Computed values

Within DFT-PBEsol, CoPdPt2Ge2Si2 in #107 is found to have a cell volume V (16 atoms) of 226.1 Å³. Within r2SCAN+rVV10, MgTaSbO6 in #60 is found to have a cell volume V of 398.5 Å³, a number of formula units Z of 4 and a volume per atom of 11.07 Å³. Within SevenNet-l3i5 (machine-learned potential), Rh2CoAs in #139 is found to have a cell volume V of 108.6 Å³ and a number of atoms in the cell of 8. Within r2SCAN+rVV10, YBi2ScO8 in #13 is found to have a cell volume V (Z = 2) of 312.7 Å³.